DFT results

Within DFT (r2SCAN), Ta₂Nb (P4/nmm) is found to have a wavenumber of the lowest-lying optical phonon at the Brillouin zone centre (negative if imaginary) of 52.58 1/cm.
LiCaN (Pnma) was studied in DFT-PBEsol, where its wavenumber of the lowest-lying optical phonon at the Brillouin zone centre (negative if imaginary) equals 128.7 1/cm, its directionally averaged lattice thermal conductivity κL at room temperature equals 8.442 W/m-K and its mean phonon thermal conductivity κph at room temperature, excluding phonon-isotope scattering equals 8.570 W/m-K.
cyclohexaselenium (Se) was studied in PET-MAD-S 1.6+D3(BJ) (machine-learned potential) (remark: doubtful: it relaxed to a cell whose proportions differ from the given one's by over 8%), where its wavenumber of the lowest-lying optical phonon at the Brillouin zone centre (negative if imaginary) equals 61.82 1/cm.
Ag2InGaS4 (I-4) was studied in DFT (r2SCAN), where its wavenumber of the lowest-lying optical phonon at the Brillouin zone centre (negative if imaginary) equals 32.31 1/cm, its directionally averaged lattice thermal conductivity κL at room temperature equals 0.982 W/m-K, its lattice thermal conductivity perpendicular to the c axis at room temperature equals 1.011 W/m-K, its c-axis κ_lat at room temperature equals 0.925 W/m-K and its mean phonon thermal conductivity κph at room temperature, excluding phonon-isotope scattering equals 0.985 W/m-K.
Mg₂Cd₂Se₂TeS (P1) was studied in PET-OMat-S+D3(BJ) (machine-learned potential), where its wavenumber of the lowest-lying optical phonon at the Brillouin zone centre (negative if imaginary) equals 44.76 1/cm.
Within vdW-DF-cx, BN (P6̄m2) (+0.5% [0001] uniaxial strain) is found to have a wavenumber of the lowest-lying optical phonon at the Brillouin zone centre (negative if imaginary) of 63.24 1/cm.
ScTiAu₂ (P4/mmm) was studied in PET-OMat-S (machine-learned potential), where its wavenumber of the lowest-lying optical phonon at the Brillouin zone centre (negative if imaginary) equals 57.19 1/cm.
Ge₅STe₄ (R3̄m) was studied in DFT-PBEsol, where its wavenumber of the lowest-lying optical phonon at the Brillouin zone centre (negative if imaginary) equals -100.4 1/cm.